Q: What does Ziman's formula (on r²SCAN's electron-phonon coupling, with PBEsol's spin-orbit correction) give for LiPd₈Sb₂ (Immm)?
A: The r2SCAN phonon-limited temperature coefficient of resistivity α at 300 K with any correction for spin-orbit coupling is 0.349 % per K.